crystal, space group, theory, remark, result
cubic LaRuZn4, "F-43m, #216", HISS+SOC, -, cell volume V 405.3 Å³; number of formula units Z 4
HfZrMoRh, F-43m, r²SCAN+rVV10, -, cell volume V 279.5 Å³; number of atoms in the cell 16
tetragonal perovskite lead(II) titanate, -, GGA-PBE, doubtful: it relaxed to a cell whose proportions differ from the given one's by over 8%, cell volume V (5 atoms) 70.06 Å³
hexagonal Th2Ru3Ir3B4, "P6/mmm, #191", r2SCAN meta-GGA, -, cell volume V (Z = 1) 163.8 Å³
monoclinic CsLaTi2O6, "C2/m, #12", r2SCAN meta-GGA, -, cell volume V 349.8 Å³; number of formula units Z 2
epsilon1-tricopper germanide, -, r²SCAN+D3(BJ)-ATM, -, cell volume V 97.82 Å³; number of atoms in the cell 8
α-elemental tin, -, GGA-PBEsol, -, cell volume V 278.5 Å³; number of atoms in the cell 8
orthorhombic ordered In0.5Al0.5P, "Pmc21, #26", r2SCAN meta-GGA, -, cell volume V (8 atoms) 183.8 Å³